First-principles data

Crystal & Symmetry & Functional & Result \\
\hline
Ag1 Pt3 Sr4 & No. 25 & r²SCAN & unscreened free-carrier plasma energy ħω_p 3.28 eV; smallest principal Drude plasma energy ħω_p 2.56 eV; lowest plasmon frequency 6.66 eV; fraction of incident sunlight absorbed by an opaque specimen 55 %; luminous transmittance T$_{lum}$ for a 10 nm thin film 35 %; hyperbolic spectral bandwidth Δ(ħω) 0.00 eV \\
Al1 Cu1 La2 & No. 11 & r²SCAN & unscreened free-carrier plasma energy ħω_p 2.61 eV; smallest principal Drude plasma energy ħω_p 2.21 eV; lowest plasmon frequency 11.67 eV; localised surface plasmon Q factor (−ε$_{1}$/ε$_{2}$) for 633 nm light 0.23; fraction of incident sunlight absorbed by an opaque specimen 41 %; luminous transmittance T$_{lum}$ for a 10 nm thin film 23 % \\
Ir1 Rh1 Sn2 Sr1 & No. 129 & r²SCAN & unscreened free-carrier plasma energy ħω_p 3.77 eV; smallest principal Drude plasma energy ħω_p 2.34 eV; lowest plasmon frequency 12.40 eV; localised surface plasmon Q factor (−ε$_{1}$/ε$_{2}$) for 633 nm light 0.47; fraction of incident sunlight absorbed by an opaque specimen 40 %; luminous transmittance T$_{lum}$ for a 10 nm thin film 36 % \\
Cr1 Pt6 Sn1 & No. 123 & r²SCAN & unscreened free-carrier plasma energy ħω_p 4.12 eV; smallest principal Drude plasma energy ħω_p 3.99 eV; lowest plasmon frequency 23.71 eV; localised surface plasmon Q factor (−ε$_{1}$/ε$_{2}$) for 633 nm light 0.07; fraction of incident sunlight absorbed by an opaque specimen 38 %; luminous transmittance T$_{lum}$ for a 10 nm thin film 16 % \\